tetragonal CuIn6Bi in P4/mmm, tetragonal / DFT-r2SCAN / volume of the unit cell (Z = 1): 199.7 Å³ / volume per atom: 24.96 Å³
cubic MgHfIrGa in F-43m, cubic / DFT (LDA) / unit cell volume (Z = 4): 256.8 Å³
monoclinic ReCl5 in C2/c, monoclinic / r²SCAN+rVV10 / volume of the conventional unit cell (24 atoms): 573.8 Å³ / volume per atom: 23.91 Å³
tetragonal CaPdPtGe2 in I-4m2, tetragonal / DFT-r2SCAN / unit cell volume: 188.3 Å³ / number of atoms in the cell: 10 / volume per atom: 18.83 Å³